Computed values

Zr2Ti3Al (P-62c) by r2SCAN => energy above hull 27 meV/atom, cohesive energy 5.01 eV/atom, states at Fermi level 1.02 per eV per atom, unenhanced Sommerfeld coefficient 14.34 mJ/(mol K²), density 5.13 g/cm³
YbInI4 (P2/m) by r²SCAN+rVV10 => energy above hull 24 meV/atom, cohesive energy 2.93 eV/atom, states at Fermi level 1.22 per eV per atom, unenhanced Sommerfeld coefficient 17.22 mJ/(mol K²), density 5.52 g/cm³, formation energy with spin-orbit coupling -1.137 eV/atom
Zr2PtGa3 (Fmmm) by r2SCAN => energy above hull 87 meV/atom, cohesive energy 5.04 eV/atom, states at Fermi level 0.39 per eV per atom, unenhanced Sommerfeld coefficient 5.58 mJ/(mol K²), density 9.29 g/cm³, formation energy with spin-orbit coupling -0.771 eV/atom
BaYbIr2N2 (P-4m2) by r2SCAN => energy above hull 54 meV/atom, cohesive energy 5.47 eV/atom, states at Fermi level 0.84 per eV per atom, unenhanced Sommerfeld coefficient 11.94 mJ/(mol K²), density 10.96 g/cm³, formation energy with spin-orbit coupling -0.823 eV/atom
Ca6Ni2Bi (Immm) by r2SCAN => energy above hull 64 meV/atom, cohesive energy 2.98 eV/atom, states at Fermi level 0.50 per eV per atom, unenhanced Sommerfeld coefficient 10.62 mJ/(mol K²), density 3.64 g/cm³, formation energy with spin-orbit coupling -0.295 eV/atom
Nb2FeZn3 (R-3m) by PBEsol+DMFT => electronic heat capacity coefficient γ 28.500 mJ/(mol K²)
Ca5Ni2Sb (I4/mcm) by r2SCAN => energy above hull 53 meV/atom, cohesive energy 3.19 eV/atom, states at Fermi level 0.51 per eV per atom, unenhanced Sommerfeld coefficient 9.52 mJ/(mol K²), density 3.38 g/cm³, formation energy with spin-orbit coupling -0.410 eV/atom
Th2NbB6C3 (P6/mmm) by r2SCAN => energy above hull 0.0 meV/atom, cohesive energy 7.14 eV/atom, states at Fermi level 0.23 per eV per atom, unenhanced Sommerfeld coefficient 6.4 mJ/(mol K²), density 8.25 g/cm³, formation energy with spin-orbit coupling -0.610 eV/atom
SrCaIrRh3 (R3m), (11-20) plane strained biaxially by +2% by PBEsol+DMFT => electronic heat capacity coefficient γ 20.928 mJ/(mol K²)
GaAlSe3 (Cc) by r²SCAN+rVV10 => isochoric heat capacity (50 K) 39.0 J/(mol K), isochoric heat capacity (100 K) 74.0 J/(mol K), isochoric heat capacity (200 K) 104.5 J/(mol K), isochoric heat capacity (298 K) 114.5 J/(mol K), isochoric heat capacity (600 K) 122.0 J/(mol K), isochoric heat capacity (1000 K) 123.5 J/(mol K)
HfNi4As2 (P42/mnm) by PBEsol+DMFT at 600 K with a fixed double counting => magnetic ions' share of the states at the poorer edge of the gap by DMFT, taken as 0 if there is no gap or a wide band sets it 0.00 %, electronic heat capacity coefficient by DMFT 20.58 mJ/(mol K²)
HfZrMoPt (P4mm) by r2SCAN => energy above hull 32 meV/atom, cohesive energy 6.49 eV/atom, states at Fermi level 0.63 per eV per atom, unenhanced Sommerfeld coefficient 6.00 mJ/(mol K²), density 12.76 g/cm³, formation energy with spin-orbit coupling -0.639 eV/atom
BiGaO3 (Pcca) by a learned potential, harmonic, at constant volume, without any electrons' part, on a structure that the potential relaxed and DFT didn't => harmonic heat capacity at 298 K by a learned potential 98.5 J/(mol K)
YPt2Zn3 (P6/mmm) by r²SCAN, harmonic => ratio of the lowest phonon gap's upper edge to its lower (1 if there is no gap) by r2SCAN 1.06, zero-point energy by r2SCAN 24.4 meV per atom, vibrational entropy at 298 K by r2SCAN 234.6 J/(mol K)
Pt2Se3 (R-3m) by r²SCAN+rVV10 => energy above hull 16 meV/atom, cohesive energy 4.47 eV/atom, states at Fermi level 0.24 per eV per atom, unenhanced Sommerfeld coefficient 2.85 mJ/(mol K²), density 10.29 g/cm³, formation energy with spin-orbit coupling -0.392 eV/atom
Ca3Ag4Si3 (Amm2) by PET-MAD, harmonic, on a structure that the potential relaxed and DFT didn't => ratio of the lowest phonon gap's upper edge to its lower (1 if there is no gap) by a learned potential 1, zero-point energy by a learned potential 30.1 meV per atom, vibrational entropy at 298 K by a learned potential 348 J/(mol K)